Calculated properties

r²SCAN+rVV10 gives a hexagonal Zn(0001)/body-centered cubic W(100) junction, fit 3 an ideal work of separation of 3.65 J/m^2, a shortest nearest-neighbor distance across the interface of 2.60 Å and a contact potential difference V_CPD of -0.150 eV.